{"compound": "trigonal CuAuNiSn₂ intermetallic", "space_group": "P3m1", "method": "DFT-PBEsol", "unit-cell volume [Å³]": 86.48, "number of atoms in the cell": 5, "volume per atom [Å³]": 17.30}
{"compound": "orthorhombic Cd₁₀Se₈TeS", "space_group": "C222", "method": "Stillinger-Weber (force field)", "unit-cell volume [Å³]": 1119, "number of formula units Z": 2, "volume per atom [Å³]": 27.97}
{"compound": "tetragonal silver aluminum selenide (AgAl₅Se₈)", "space_group": "P-42m", "method": "DFT (r2SCAN)", "unit-cell volume (Z = 1) [Å³]": 350.4, "volume per atom [Å³]": 25.03}
{"compound": "orthorhombic CuInClBr", "space_group": "Amm2", "method": "rev-vdW-DF2", "unit-cell volume (Z = 2) [Å³]": 181.2}
{"compound": "Au2TaF3", "space_group": "C2/m", "method": "DFT (r2SCAN)", "unit-cell volume [Å³]": 1001, "number of atoms in the cell": 60}
{"compound": "monoclinic tin iridium selenide (SnIrSe₄)", "space_group": "C2/m", "method": "r2SCAN+rVV10", "unit-cell volume (12 atoms) [Å³]": 278.3}
{"compound": "rhombohedral Ta₂PtCu₃ intermetallic", "space_group": "R-3m", "method": "hybrid DFT (HSE06)", "unit-cell volume (hexagonal axes, Z = 3) [Å³]": 256.8}
{"compound": "tetragonal CuCd₁₅Ge₁₅BiAs₃₂", "space_group": "P-4", "method": "DFT (r2SCAN)", "unit-cell volume [Å³]": 1620, "number of atoms in the cell": 64}
{"compound": "orthorhombic sodium indium iodide (NaIn₂I₃)", "space_group": "Immm", "method": "PET-OMat-S (machine-learned potential)", "unit-cell volume (12 atoms) [Å³]": 490.7}
{"compound": "hexagonal KNa₄Ba intermetallic", "space_group": "P-6m2", "method": "PET-MAD-S 1.6 (machine-learned potential)", "unit-cell volume (12 atoms) [Å³]": 574.7}
{"compound": "Cd5SSe2Te2", "space_group": "R3m", "method": "Stillinger-Weber (force field)", "unit-cell volume (hexagonal axes) [Å³]": 883.9, "number of formula units Z": 3, "volume per atom [Å³]": 29.46}
{"compound": "cubic barium tin manganese oxide (Ba₂SnMnO₆)", "space_group": "Fm-3m", "method": "DFT (r2SCAN)", "remark": "not the ground state", "unit-cell volume [Å³]": 517.1, "number of atoms in the cell": 40}
{"compound": "trigonal Hg₆S₅Te", "space_group": "P3m1", "method": "revPBE", "unit-cell volume [Å³]": 351.3, "number of formula units Z": 1, "volume per atom [Å³]": 29.28}
{"compound": "cubic Ca₃SiO", "space_group": "Pm-3m", "method": "hybrid DFT (HSE06)", "unit-cell volume (Z = 1) [Å³]": 104.0}
{"compound": "monoclinic manganese boride (Mn₃B₄)", "space_group": "C2/m", "method": "DFT (r2SCAN)", "unit-cell volume (14 atoms) [Å³]": 113.8, "volume per atom [Å³]": 8.130}
{"compound": "monoclinic Ni₉Cu₂Ag intermetallic", "space_group": "C2/m", "method": "EAM (force field)", "unit-cell volume [Å³]": 279.5, "number of atoms in the cell": 24, "volume per atom [Å³]": 11.64}
{"compound": "trigonal ordered Cd₀.₅Mg₀.₅S₀.₅Se₀.₅", "space_group": "P3m1", "method": "DFT-PBE", "unit-cell volume (8 atoms) [Å³]": 211.5}
{"compound": "cubic YPt₂Sn intermetallic", "space_group": "Fm-3m", "method": "DFT-PBEsol", "unit-cell volume [Å³]": 304.6, "number of atoms in the cell": 16}
{"compound": "tetragonal tungsten phosphide (WP)", "space_group": "I4₁md", "method": "MACE-MPA-0 (machine-learned potential)", "unit-cell volume [Å³]": 113.9, "number of atoms in the cell": 8, "volume per atom [Å³]": 14.24}
{"compound": "hcp Hf", "space_group": "P63/mmc", "method": "DFT (r2SCAN)", "unit-cell volume [Å³]": 44.50, "number of atoms in the cell": 2}
{"compound": "WRuO4", "space_group": "Cmmm", "method": "DFT (r2SCAN)", "unit-cell volume [Å³]": 130.6, "number of formula units Z": 2, "volume per atom [Å³]": 10.89}
{"compound": "orthorhombic In₂AlBSb₄", "space_group": "Amm2", "method": "PET-OMAD-S (machine-learned potential)", "unit-cell volume (Z = 2) [Å³]": 454.8}
{"compound": "orthorhombic Rb₃Zn₄As₄Br", "space_group": "Amm2", "method": "DFT (r2SCAN)", "unit-cell volume (Z = 4) [Å³]": 1380}
{"compound": "rhombohedral La₂CuZn intermetallic", "space_group": "R3m", "method": "r2SCAN+D3(BJ)", "unit-cell volume (hexagonal axes) [Å³]": 293.4, "number of atoms in the cell": 12}
{"compound": "trigonal In₄Al₂P₃Sb₃", "space_group": "P3m1", "method": "DFT-PBEsol", "unit-cell volume (Z = 1) [Å³]": 336.7, "volume per atom [Å³]": 28.06}
{"compound": "Tl2S", "space_group": "P-3", "method": "HSE06+D3", "unit-cell volume [Å³]": 248.7, "number of formula units Z": 3}
{"compound": "orthorhombic cesium cadmium telluride (Cs₂Cd₃Te₄)", "space_group": "Ibam", "method": "r2SCAN+rVV10", "unit-cell volume [Å³]": 1365, "number of formula units Z": 4}
{"compound": "Sc3O", "space_group": "P6322", "method": "DFT (r2SCAN)", "unit-cell volume [Å³]": 143.1, "number of atoms in the cell": 8}
{"compound": "cubic perovskite BaGeO₃", "space_group": "Pm-3m", "method": "MACE-MPA-0 (machine-learned potential)", "unit-cell volume (Z = 1) [Å³]": 62.95}
{"compound": "K4F3Br", "space_group": "Pmmm", "method": "hybrid DFT (HSE06)", "unit-cell volume (Z = 1) [Å³]": 195.1}
{"compound": "MnPd4Al5", "space_group": "P4/mmm", "method": "DFT (r2SCAN)", "unit-cell volume (10 atoms) [Å³]": 142.1, "volume per atom [Å³]": 14.21}
{"compound": "VFe2B2", "space_group": "P-4m2", "method": "DFT (r2SCAN)", "unit-cell volume [Å³]": 186.6, "number of formula units Z": 4}